[HSE] cubic BaNpF6 (space group #225): computed Eg = 4.26 eV
[r²SCAN] G-phase Ti6Ni7Al16, (1 0 0) surface plane, outermost layer half a layer of Ni, subsurface Ti: work function Φ = 4.50 eV
[r²SCAN] tetragonal Rh5Ir4 (space group #139): bulk modulus = 324 GPa
[r2SCAN with HSE06 band edges] Ti5Ge3 on 4H-SiC(0001) (remark: this method failed its lab check): electron barrier height = 0.91 eV, hole barrier height = 2.23 eV
[r²SCAN] orthorhombic HfRuSn (space group #62): real part of the dielectric function at 633 nm = 7.7, dielectric loss factor ε″ at 633 nm wavelength = 22
[r²SCAN] monoclinic Li2RuO3 (space group #12): bulk modulus = 130 GPa
[HSE] tetragonal Mg5IrPd4 (space group #123): computed Eg = 0.00 eV
[r2SCAN and HSE06] orthorhombic Cu2ZrF8 (space group #23) (remark: signs depend on the cell's orientation): piezoelectric strain tensor component d14 = -0.1 pC/N, piezoelectric strain tensor component d25 = -2.5 pC/N, piezoelectric strain tensor component d36 = -0.8 pC/N
[HSE12s+SOC] tetragonal ZrTiCo2Cu2In2 (space group #115), +0.8% (110) biaxial strain: computed Eg = 0.00 eV
[r2SCAN with HSE06 band edges] trigonal Cu2InGaO4 (space group #164), magnesium incorporated on the indium sublattice (Mg_In) (remark: further charges may be stable): acceptor level (0/-) above Ev = 0.50 eV, acceptor level (0/-) below Ec = 1.36 eV
[HSE06 + spin-orbit coupling] orthorhombic RuGa2 (space group #70), hole-type charge carriers: maximum PF/τ at 300 K with a Seebeck coefficient of at least 100 μV/K in magnitude = 2.0 ×10¹⁰ W/(m K² s), maximum PF/τ at 600 K with a Seebeck coefficient of at least 100 μV/K in magnitude = 10 ×10¹⁰ W/(m K² s), maximum PF/τ at 900 K with a Seebeck coefficient of at least 100 μV/K in magnitude = 30 ×10¹⁰ W/(m K² s)
[r²SCAN] Ca3RhZn8 (space group R3m): imaginary part of the interband dielectric function at 0.5 eV = 85, imaginary part of the interband dielectric function at 0.75 eV = 73, imaginary part of the interband dielectric function at 1 eV = 52, imaginary part of the interband dielectric function at 1.25 eV = 40, imaginary part of the interband dielectric function at 1.5 eV = 26, imaginary part of the interband dielectric function at 2 eV = 19